Computed values

We ran DFT-r2SCAN on a (001)-oriented surface of beta-BiO$_4$Ta (terminated by O over Bi, O, O, Ta and O, from the bulk band edges) and found that its surface EA is 2.9 eV.